a-Ta0.53Ti0.47O2.27 | r2SCAN+rVV10 (remark: a learned potential made the glass) | ρ: 6.086 g/cc | elastic modulus (E): 95.995 GPa | avg. CN of cations: 5.580 | average bond length d_avg: 1.942 Å | energy of formation ΔEf: -3.132 eV per atom
ScNiSn in Pnma | DFT (r2SCAN) | mass density: 6.84 g/cc | decomposition energy ΔEd (compound minus competing phases): -2 meV per atom | atomisation energy per atom: 4.63 eV per atom | total density of states (TDOS) at EF: 0.45 per eV per atom
titanium(IV) oxysulfate in Pnma | r2SCAN+rVV10 | mass density: 2.79 g/cc | decomposition energy ΔEd (compound minus competing phases): 21 meV per atom | atomisation energy per atom: 5.42 eV per atom; vs lab value: TiO(SO4) (orthorhombic, Pmn21): density 2.96 g/cm³
SrMoSiO6 in P2/c, no spin | DFT (r2SCAN) | mass density: 4.01 g/cc | atomisation energy per atom: 6.04 eV per atom
Ir6Al5Si in Cmmm | DFT (PBEsol) | mass density: 13.66 g/cc | mean nearest-neighbour distance: 2.556 Å | lattice parameter along the a axis: 4.266 Å | unit-cell parameter b: 12.81 Å | unit-cell parameter c: 5.858 Å | average Ir-site bond length (14 nearest neighbors): 2.760 Å
CaAg2ZrO4 in P2/c | DFT (r2SCAN) | mass density: 5.50 g/cc | decomposition energy ΔEd (compound minus competing phases): 6 meV per atom | atomisation energy per atom: 5.41 eV per atom
CuPd3O4 in P2/m | r2SCAN+U | mass density: 7.84 g/cc | decomposition energy ΔEd (compound minus competing phases): 134 meV per atom | total density of states (TDOS) at EF: 0.12 per eV per atom
a-Si0.7P0.16Ca0.14O1.94 | r2SCAN+rVV10 (remark: a learned potential made the glass; the cells have voids) | ρ: 2.43 g/cc
nitrogen dioxide in P21 | rev-vdW-DF2 | mass density: 1.96 g/cc; vs lab value: NO2 (solid, Im-3): density 1.979 g/cm³ (78 K)
TiV2O4 in Cmmm | r2SCAN+U | mass density: 4.59 g/cc
La3InTe2 in Immm | DFT (r2SCAN) | mass density: 6.24 g/cc | decomposition energy ΔEd (compound minus competing phases): 22 meV per atom | atomisation energy per atom: 4.56 eV per atom | total density of states (TDOS) at EF: 0.29 per eV per atom
TiNb2Fe6Sn3 in Immm | DFT (r2SCAN) | mass density: 8.67 g/cc | decomposition energy ΔEd (compound minus competing phases): 59 meV per atom | atomisation energy per atom: 4.67 eV per atom | total density of states (TDOS) at EF: 0.51 per eV per atom